DFT results

Hf2VMo2 in R-3m, +1.2% uniaxial strain along [11-20] by GGA-PBEsol -> lowest zone-center optical phonon frequency (negative if imaginary) 123.2 1/cm
ordered NiSn1.25Ge0.75 in P-43m by PET-OMat-S (machine-learned potential) -> lowest zone-center optical phonon frequency (negative if imaginary) 35.66 1/cm
Cs2LiRhF6 in Fm-3m by PET-MAD-S 1.6 (machine-learned potential) -> lowest zone-center optical phonon frequency (negative if imaginary) -77.68 1/cm
ordered Hg0.5Cd0.5Se in Pmc2_1 by r²SCAN -> lowest zone-center optical phonon frequency (negative if imaginary) 19.15 1/cm
GaAl4P2As3 in Imm2 by GGA-PBEsol -> lowest zone-center optical phonon frequency (negative if imaginary) 68.35 1/cm
Zr4AuSnC2 in P-6m2 by GGA-PBEsol -> lowest zone-center optical phonon frequency (negative if imaginary) 56.38 1/cm, phonon contribution to the basal-plane electrical resistivity at 300 K 32.89 micro-ohm cm, ρ_ph(300 K) along c 103.1 micro-ohm cm, e-ph coupling constant 0.613, electronic MFP λ_e (T = 300 K) 3.967 nm
La4WSe2S in Fmmm by SevenNet-l3i5 (machine-learned potential) -> lowest zone-center optical phonon frequency (negative if imaginary) -27.99 1/cm
BaPbF2Br2 in P4mm by GGA-PBEsol -> lowest zone-center optical phonon frequency (negative if imaginary) 22.32 1/cm, average electronic part of the relative permittivity 4.413, orientationally averaged refractive index in the long-wavelength limit 2.101, optical anisotropy Δn (n_e − n_o) -0.112